Calculated properties

1. KNaLiVSe4 (I-4, tetragonal): DFT (LDA) cell volume V 402.1 Å³, number of formula units Z 2, volume per atom 25.13 Å³
2. MgZnO2 (I4_1/amd, tetragonal): vdW-DF3-opt1 cell volume V 153.0 Å³, number of formula units Z 4
3. Cs3K2AgBi2 (C2/m, monoclinic): PET-MAD-S 1.6 (machine-learned potential) cell volume V (Z = 2) 688.2 Å³, volume per atom 43.01 Å³
4. NbV5Ru4 (P4/mmm, tetragonal): DFT-r2SCAN cell volume V 138.5 Å³, number of atoms in the cell 10